a NiSi₂(111)/CaF₂(111) junction, coincidence cell 3 was studied in r2SCAN+rVV10 (remark: this method failed a lab check: work of separation), where its interfacial work of separation equals 0.324 J m⁻². Within r2SCAN+rVV10, the (102) surface of CaMnBi2 [P4/nmm] (ending in MnBi over Ca) is found to have an average surface stress (f_xx + f_yy)/2 (positive in tension) of 0.7 N/m. Sr3Mn2RuO9 [P-3m1] was studied in r2SCAN+U, where its volume-normalised absorption cross-section of a small spherical particle in water over 400–700 nm equals 12 μm²/μm³ and its volume-normalised absorption cross-section of a small spherical particle in water over 700–1350 nm equals 11 μm²/μm³. Within r2SCAN, AgCsF₂ [Cmcm, No. 63] is found to have a hole effective mass along [001] of 1.0 m_0 and a m*_h,a of 6.8 m_0. AuSiF6 [P-1] was studied in r2SCAN+rVV10, where its phonon cutoff frequency equals 912 cm-1, its highest Γ-point LO phonon wavenumber equals 912 cm-1, its average phonon frequency equals 352 cm-1, its θ_D (from mean phonon frequency) equals 675 K, its largest phonon band gap equals 82 cm-1 and its energy of zero-point lattice vibrations equals 65.4 meV per atom. Within r2SCAN with HSE06 band edges, an O vacancy (V(O)) in Li₈Nb₂O₉ [P1̄, No. 2] (Wyckoff 2i, x = 0.42, y = 0.36, z = 0.06, growth conditions giving the defect its lowest formation energy) (remark: further charges may be stable) is found to have a defect formation energy of the +2 charge state for E_F at the valence band edge of -6.06 eV, a defect formation energy of the +1 charge state for E_F at the valence band edge of -2.33 eV and a defect formation energy of the 0 charge state for E_F at the valence band edge of 1.97 eV. LiCl(110) covered by Al(111) was studied in r2SCAN+rVV10 (remark: this method failed a lab check: a work of adhesion's change between two substrates), where its interfacial work of separation equals 0.330 J m⁻², its work of adhesion (capped at twice the metal surface energy) equals 0.331 J m⁻² and its wetting angle θ equals 133 °. Within r2SCAN+rVV10, an In(110)/Sr₂ZnN₂(001) junction is found to have a minimum interfacial distance of 2.33 Å and an interface dipole potential step ΔV of 3.02 eV. Within r2SCAN, CaIn₉Sc₂ [P4/mmm, No. 123] is found to have a Ca 3d partial density of states at the Fermi level per eV per Ca atom of 0.41, a Sc 3d partial density of states at the Fermi level per eV per Sc atom of 0.79, an In 5s partial density of states at the Fermi level per eV per In atom of 0.12 and an In 5p partial density of states at the Fermi level per eV per In atom of 0.28. Cl₅FRb₂U [Cm, No. 8] was studied in HSE06, where its max abs(m) in U atomic spheres equals 1.60 μB. Within r2SCAN, Bi₃I₂O₄Tl [Amm2, No. 38] is found to have a calculated lowest direct bandgap including spin-orbit interaction of 1.86 eV. M'-gadolinium tantalate was studied in TASK, where its maximum site-projected spin moment equals 6.749 μB. As₃Ca₃Y [P2₁3, No. 198] was studied in r2SCAN, where its gravimetric heat capacity at constant volume (298 K) equals 0.383 kJ/(kg K). AuNSc₄Sn [Cmcm, No. 63] was studied in r2SCAN, where its wavelength of the dip in R(λ) equals 630 nm and its reflectance at the local minimum of the reflection spectrum equals 45 %. Within r2SCAN, Sc8SiSe4S3 [R-3m] is found to have an elastic modulus c11 of 162 GPa, an elastic modulus c12 of 49.8 GPa, an elastic modulus c13 of 61.5 GPa, an elastic modulus c33 of 152 GPa, an elastic modulus c44 of 72.4 GPa and an elastic modulus c14 of -22.8 GPa. Within r2SCAN + SOC, AsFO [Cc, No. 9] is found to have an energy separation of the spin-split valence bands of 0.00 meV and an energy separation of the spin-split conduction bands of 83 meV.